We ran r2SCAN+U on the ScV2O6(010) surface (P21/m) (on: cation) and found that its E_ads (CO, metal/metalloid ion site) is -0.35 eV, its E_ads (H2O, metal/metalloid ion site) is -0.92 eV and its adsorption energy difference (CO minus H2O) at a metal or metalloid cation site is 0.57 eV.